## Zr-Co-Bi compound ZrCoBi (#216), temperature: 900, bands: hse06, carriers: holes, doping: 19
perturbation theory (r2SCAN) results
electronic contribution to the dielectric constant as entered in AMSET: 18.6

## Ag2CdSiTe4 (I-4), temperature: 600, bands: hse06, carriers: electrons, doping: 19
perturbation theory (r2SCAN) results
electronic contribution to the dielectric constant as entered in AMSET: 9.1